Task: estimate the HSE result for amorphous Ge31As9Se60 (remark: a learned potential made the glass).
Answer: calculated electronic band gap ignoring tail states 2.139 eV

Q: What does HSE give for melt-quenched amorphous Ge–Si–Te–Se (27 at.% Ge, 8 at.% Si, 17.6 at.% Te and 47.5 at.% Se) (remark: a learned potential made the glass)?
A: The calculated electronic band gap ignoring tail states is 1.824 eV.